Computed values

According to MACE-MPA-0 (machine-learned potential), NbCo2Sb (Fm-3m) (remark: without LO-TO splitting) has a highest-frequency Γ mode without LO–TO splitting of 168 cm^-1.